First-principles data

We ran DFT (r2SCAN) on La2Cu2O2TeSe (P4mm) (remark: signs depend on the cell's orientation) and found that its second-harmonic coefficient (d33) is -3.38 pm/V and its second-harmonic coefficient (d31) is 2.87 pm/V.
When Ag2CdSiS4 (I-42m) is calculated with DFT (r2SCAN) (remark: signs depend on the cell's orientation), the second-harmonic coefficient (d14) is -6.96 pm/V.